{"formula": "CaMoN₂ (calcium molybdenum nitride)", "sg": "P6₃/mmc, no. 194", "xc": "SOGGA11", "unit cell volume [Å³]": 89.34, "number of atoms in the cell": 8}